First-principles data

In5AsSb4 (Imm2, orthorhombic) by PET-OMat-S+D3(BJ) (machine-learned potential) => cell volume V (20 atoms) 673.1 Å³